Compound & Symmetry & Method & Remark & Result \\
\hline
Ca4LaY3Se8 & R-3m & r2SCAN+rVV10 & - & mean Bader charge (Ca) 1.43 e; mean Bader charge (La) 1.56 e; mean Bader charge (Y) 1.76 e; mean Bader charge (Se) -1.57 e \\
glassy Sb23Ge14Se63 & - & r2SCAN+rVV10 & a learned potential made the glass; this method failed its lab check; its conductivities tend to be low & Allen-Feldman thermal conductivity (600 K) 0.148 W/(m K) \\
La2V2N5 & P1 & r2SCAN meta-GGA & - & electrons per atom (filled shells, N 2p) 4.0; band centre from the valence band top (filled shells, N 2p) -3.52 eV \\
W2SeS3 & Pm & HSE06+SOC & - & undoped Seebeck coefficient (best conducting, 900 K) -117 μV/K; undoped Seebeck coefficient (second, 900 K) -100 μV/K; undoped Seebeck coefficient (third, 900 K) 14 μV/K \\
Zr5Ge4 & P41212 & r2SCAN meta-GGA & - & density 7.13 g/cm³; energy above competing phases -36 meV/atom; cohesive energy 5.81 eV/atom; states at Fermi level 0.57 per eV per atom \\
Li5La5Si4N12 & P-4b2 & r2SCAN meta-GGA & - & field gradient Vzz (Si) -2.03 ×10²¹ V/m²; field gradient's asymmetry (Si) 0.43 \\
WS2/PbI2 bilayer & - & r2SCAN+rVV10 & - & binding energy 11.86 meV/Å²; spacing 3.595 Å; interface dipole 0.055 eV \\
TaWC2 & P-6m2 & r2SCAN meta-GGA & - & density 14.77 g/cm³; energy above competing phases 221 meV/atom; cohesive energy 8.00 eV/atom; states at Fermi level 0.43 per eV per atom \\